Computed values

[phonons at Γ and the response to a field (r2SCAN+rVV10)] Sn3LaKTe5 (space group R3m, #160), temperature: 600, bands: hse06, carriers: electrons, doping: 19: ε_static as supplied to AMSET = 43.9, effective polar phonon energy = 16 meV
[phonons at Γ and the response to a field (r2SCAN+U)] Cu2Ba4O7 (space group C2/m, #12), temperature: 900, bands: hse06, carriers: electrons, doping: 19: ε_static as supplied to AMSET = 15.8, effective polar phonon energy = 29 meV
[phonons at Γ and the response to a field (r2SCAN+rVV10)] Mg2Sr2Sb3 (space group C2/m, #12): ε_static as supplied to AMSET = 15.5, effective polar phonon energy = 20 meV